Computed values

Within r2SCAN+rVV10 with HSE06 band edges, Pbcn AlTaO4(010) on P212121 As2O5(110) is found to have a valence band offset E_v(AlTaO₄) − E_v(As₂O₅) of -0.431 eV and a conduction band offset E_c(AlTaO₄) − E_c(As₂O₅) of 0.763 eV.